{"compound": "TiPt", "space_group": "No. 141", "method": "PBE", "ρ [g/cm3]": 12.92, "energy relative to the most stable decomposition products [meV atom⁻¹]": 47, "atomization energy per atom [eV atom⁻¹]": 6.29, "density of states at the Fermi energy [per eV per atom]": 0.72}
{"compound": "rock-salt SnTe", "space_group": "Fm-3m", "system": "on the lattice of PbTe", "method": "LDA", "calculated band gap [eV]": 0.00, "observed": "unstrained SnTe (NaCl type, Fm-3m): band gap 0.18 eV (at L)"}
{"compound": "chalcopyrite CuAlTe2", "method": "HSE06 with spin-orbit coupling", "calculated band gap [eV]": 2.05, "observed": "band gap 2.06 eV (approximate)"}
{"compound": "CsTi2NTe2", "space_group": "No. 123", "method": "r2SCAN+rVV10", "formation energy [eV atom⁻¹]": -1.29}
{"compound": "NaTlW2O8", "space_group": "No. 82", "method": "r2SCAN", "cell volume per atom [Å^3/atom]": 12.4}
{"compound": "AlBAs2", "space_group": "No. 115", "method": "LDA", "calculated direct band gap [eV]": 0.597}
{"compound": "CaCd2As2", "space_group": "No. 164", "system": "cell parameters taken from CaCd2Sb2", "method": "HSE06", "calculated band gap [eV]": 0.40}
{"compound": "HfTiN2", "space_group": "Pmmn", "system": "(010) surface, 6.6 Å film", "method": "PBE", "density of electronic states g(E) within roughly 0.2 eV on either side of the Fermi level [states/eV per atom]": 0.340}
{"compound": "KRhO2", "space_group": "No. 166", "method": "PBEsol", "G_VRH [GPa]": 73.19, "polycrystalline Young's modulus (Hill) [GPa]": 184.8, "elastic stiffness constant C11 [GPa]": 280.1, "elastic stiffness constant C12 [GPa]": 80.81, "elastic stiffness constant C13 [GPa]": 72.38}
{"compound": "FeOsO4", "space_group": "No. 13", "method": "r2SCAN+U", "net spin moment [μ_B/atom]": 0.00}
{"compound": "NbMoN", "space_group": "No. 156", "method": "PET-OMat-S (machine-learned potential)", "bulk elastic modulus [GPa]": 224}
{"compound": "Zn2GaAl3O8", "space_group": "No. 166", "method": "PBEsol", "remark": "doubtful", "directional harmonic mean hole mass ⟨1/mh*⟩⁻¹ [m0]": 0.819}
{"compound": "InTe", "space_group": "No. 12", "method": "an optimally tuned hybrid (PBE-based)", "tuned short-range exact-exchange mixing parameter [%]": 27.4, "quadratic spread of the Wannier function used to tune the functional [Å²]": 3.76}
{"compound": "filled beta-cristobalite-type CsTaN2", "method": "r2SCAN", "ρ [g/cm3]": 6.48, "energy relative to the most stable decomposition products [meV atom⁻¹]": -253, "atomization energy per atom [eV atom⁻¹]": 5.68}
{"compound": "diamond cubic Si", "space_group": "No. 227", "method": "HSE06@PBE", "calculated direct band gap [eV]": 3.290, "observed": "smallest direct gap 3.4 eV (diamond, approximate)"}
{"compound": "copper–indium alloy (In content: 0.24%, grain size: 40 nm, boundary type: Σ5(310))", "method": "PBE activation and segregation energies in a Korhonen-type stress, solute and void model", "log10 lifetime (h)": 2.89}
{"compound": "Cs2VO3", "space_group": "No. 63", "method": "r2SCAN+U", "cell volume per atom [Å^3/atom]": 19.4}
{"compound": "Tl2PbSe2", "space_group": "No. 164", "method": "r2SCAN+rVV10", "energy per unit area required to peel a layer from the bulk [meV Å⁻²]": 23.5}
{"compound": "LiAgSe", "space_group": "P-43m", "method": "HSE06", "calculated band gap [eV]": 1.64}
{"compound": "ScGe2Cl6F", "space_group": "No. 187", "method": "HSE06", "calculated Eg^dir [eV]": 1.80}
{"compound": "(C6H4O2)(Cl2)", "space_group": "No. 2", "method": "r2SCAN+D4", "formation energy [eV atom⁻¹]": -0.17}
{"compound": "Ni4CdIn", "space_group": "No. 216", "method": "r2SCAN", "maximum local moment m_max [μ_B]": 0.39, "saturation magnetic polarisation Js [T]": 0.21, "unsigned degree of spin polarisation at EF [%]": 43, "min(E_non-FM) − EFM [meV per magnetic atom]": 6}
{"compound": "FeMoO4·H2O", "space_group": "No. 15", "method": "r2SCAN+U", "ρ [g/cm3]": 3.50}
{"compound": "Ir4ZnB3", "space_group": "Pmmm", "method": "r2SCAN", "ρ [g/cm3]": 15.66, "energy relative to the most stable decomposition products [meV atom⁻¹]": 3, "atomization energy per atom [eV atom⁻¹]": 6.37, "density of states at the Fermi energy [per eV per atom]": 0.27}